Calculated properties

We ran DFT-r2SCAN on Ge₃La in Cmcm and found that its unit cell volume (16 atoms) is 371.7 Å³ and its volume per atom is 23.23 Å³.